Compound, Space group, System, Functional, Result
Mn2NiBe3, P63/mmc, "double counting: fixed, kelvin: 600", PBEsol+DMFT at 600 K with a fixed double counting, magnetic-ion PDOS normalized to the total DOS at the poorer DMFT gap edge (0 when the gap is absent or determined by a wide band) 0.0 %
lutetium tritelluride, P4/nmm, -, r²SCAN+rVV10, D_calc 7.68 g cm⁻³; formation energy ΔEcp relative to the most competing phases 38 meV atom⁻¹; energy of cohesion 3.96 eV per atom; DOS at EF 0.20 per eV per atom